| Formula | Case | Theory | Remark | Order–disorder temperature TOD from a cluster expansion (CE) of ML-potential energies [K] | Complete disordering temperature (MLIP-based cluster expansion) [K] |
|---|---|---|---|---|---|
| half-Heusler NiZnSb | pair: Ni Zn | PET-OMATPES, in a cluster expansion on structures that the potential relaxed and DFT didn't | or higher | 4000 | 4000 |